Al2Cu3La [No. 65] / phonons alone in r2SCAN, at 300 K / r2SCAN electron mean free path at 300 K 9.0 nm
SrRhPtGe2 [P4/nmm] / r²SCAN / average atomic basin volume of strontium from Bader analysis 17.4 Å³ / average atomic basin volume of rhodium from Bader analysis 20.4 Å³ / average atomic basin volume of platinum from Bader analysis 24.8 Å³ / average atomic basin volume of germanium from Bader analysis 16.6 Å³